Calculated properties

O6OsScTi [P312] by LDA, by the generalised Bloch theorem => spin-spiral stabilisation energy relative to the most stable collinear order (generalised Bloch theorem) 6.7 meV per magnetic atom, spin-spiral wavelength λ (generalised Bloch theorem) 6 Å